DFT results

Task: estimate the r2SCAN result for YMnGe (space group Pnma, orthorhombic).
Answer: volume of the conventional unit cell 240.2 Å³ and number of formula units Z 4